With r2SCAN, we obtain for Ag2FeSnS4 (space group I-42m) a net magnetization of 0.00 μ_B/atom.
Calculations on pentahydrite (MgSO4·5H2O) with r2SCAN+rVV10 yield a bulk modulus of 28 GPa.
Calculations on SrPt2GaSn (space group P21/m) with r2SCAN yield an average QTAIM charge of Sr of 1.45 e, an average QTAIM charge of Pt of -1.24 e, an average QTAIM charge of Ga of 0.45 e and an average QTAIM charge of Sn of 0.58 e.
With r2SCAN+rVV10, we obtain for I-42d ZnSiAs2(101) on P42/mnm GeO2(110) an interfacial work of separation of 0.69 J m-2, a minimum atom–atom distance between film and substrate of 1.99 Å and an interface dipole Δ of -0.83 eV.
Calculations on CaLaGa (space group P63/mmc) with r2SCAN yield a net magnetization of 0.00 μ_B/atom.
With r2SCAN, we obtain for NbCrPt6 (space group P-6m2) a Debye temperature from elastic constants of 293.1 K.
Calculations on Pt2CoNiAl6 (space group Pm) (+4.5% biaxial strain in the (001) plane) with PET-OMat-S (machine-learned potential) yield a cell volume per atom of 15.9 A^3/atom.
Calculations on a lanthanum-on-zinc antisite defect (La(Zn)) in La2Zn2O5 (space group Pnma) (site 4c at 0.04 0.25 0.95, in the growth that favours it most) with r2SCAN with HSE06 band edges yield a defect formation energy at the valence band maximum (q = +1) of 0.19 eV and a defect formation energy at the valence band maximum (q = -1) of 6.38 eV.
Calculations on Sr2Pd4AgSb3 (space group P-4m2) with r2SCAN yield a nearest-neighbour Pd–Sb distance of 2.60 Å, a nearest-neighbour Pd–Ag distance of 2.69 Å and a nearest-neighbour Sr–Pd distance of 3.52 Å.
With r2SCAN+rVV10, we obtain for Cs2BiInCl6 (space group P21/c) a calculated bandgap energy of 1.67 eV.
With r2SCAN+rVV10, we obtain for CaSnSb2 (space group I4/mcm) an optical absorption per unit volume of a small spherical particle in water between 400 and 700 nm of 8.2 μm²/μm³ and an optical absorption per unit volume of a small spherical particle in water between 700 and 1350 nm of 2.6 μm²/μm³.
Calculations on wurtzite-stannite MgCu2SiSe4 (-1% uniaxial strain along [010]) with r2SCAN yield an electron effective mass of 0.17 m_0.
Calculations on FrBe4As3 (space group P4/mmm) with r2SCAN yield an average QTAIM charge of Fr of 0.76 e, an average QTAIM charge of Be of 1.58 e and an average QTAIM charge of As of -2.37 e.
With r2SCAN+rVV10, we obtain for Ru3Al2Si3 (space group P-4n2) a net magnetization of 0.00 μ_B/atom.
Calculations on LaSc4Se6 (space group Cmcm) with r2SCAN yield a ρ × λ (worst axis) of 212 ×10⁻¹⁶ Ω m².
Calculations on K10SrSi12 (space group I-43m) with r2SCAN yield a cell volume per atom of 29.6 A^3/atom.
With r2SCAN+rVV10, we obtain for UBr2Cl2 (space group C2/m) a hole eff. mass (b direction) of 8.2 m_0 and a hole effective mass along the a axis of 15 m_0.
With PBEsol with spin–orbit coupling, we obtain for SnP (space group I4mm) a phonon energy at which the cumulative resistivity at 77 K reaches 50% of its total of 11 meV.
Calculations on Cs3Sr2NpSe6 (space group C2/m) with r2SCAN+rVV10 yield an average QTAIM charge of Cs of 0.77 e, an average QTAIM charge of Sr of 1.51 e, an average QTAIM charge of Np of 1.92 e and an average QTAIM charge of Se of -1.21 e.
Calculations on La2Ag3Ga (space group Pmm2) with r2SCAN yield a single-crystal elastic constant C11 of 55.1 GPa, a single-crystal elastic constant C12 of 47.5 GPa, a single-crystal elastic constant C13 of 46.0 GPa, a single-crystal elastic constant C22 of 121 GPa, a single-crystal elastic constant C23 of 64.5 GPa and a single-crystal elastic constant C33 of 116 GPa.
With r2SCAN, we obtain for RhZn2Al (space group I-4m2) an average QTAIM charge of Rh of -1.53 e, an average QTAIM charge of Zn of -0.01 e and an average QTAIM charge of Al of 1.56 e.
With r2SCAN+DMFT at 600 K with a fixed double counting, we obtain for Fe2MnAl (space group I4/mmm) a spectral weight on magnetic ions normalised to the total at the poorer edge of the DMFT energy gap, assigned 0 if there is no gap or a broad band sets it of 0.00 %.
With r2SCAN shifted to the HSE06 gap, we obtain for K2BaRuO4 (space group I-4m2) a RI (long-wavelength limit) of 2.07, an ε∞ of 4.29, a 589 nm refractive index of 2.00, a double refraction at long wavelengths of 0.331, a birefringence at 589 nm of 0.417 and a threshold energy for direct absorption of 1 per micrometer of 1.61 eV.
Calculations on SrMg2SbBi (space group P3m1) with r2SCAN yield a cell volume per atom of 31.2 A^3/atom.